ZnAu2SiTe4 [I-42m]
functional: r²SCAN+rVV10
energy above the convex hull: 103 meV/atom
cohesive energy of the solid: 3.11 eV/atom
electronic density of states at the Fermi level N(EF): 0.005 per eV per atom
bare Sommerfeld coefficient: 0.088 mJ/(mol K²)
density: 7.16 g/cm³
ΔHf (incl. SOC): -0.081 eV/atom

Tb5Tl3 [P6_3/mcm]
functional: r2SCAN
remark: 4f levels left out
energy above the convex hull: 18 meV/atom
electronic density of states at the Fermi level N(EF): 1.13 per eV per atom
bare Sommerfeld coefficient: 21.28 mJ/(mol K²)
density: 9.96 g/cm³
ΔHf (incl. SOC): -0.490 eV/atom